Task: estimate the r²SCAN result for a neutral Au vacancy in CsRbAuP (Amm2) (32-atom cell).
Answer: mean outward displacement of first-shell atoms from the defect site 0.164 Å and maximum atomic displacement in the host lattice 0.219 Å

Q: What does r²SCAN give for a neutral phosphorus-on-iron antisite defect (P(Fe)) (11-fold site) in Fe6P4Zr (P-6m2) (33-site supercell)?
A: The mean outward displacement of first-shell atoms from the defect site is -0.013 Å and the maximum atomic displacement in the host lattice is 0.305 Å.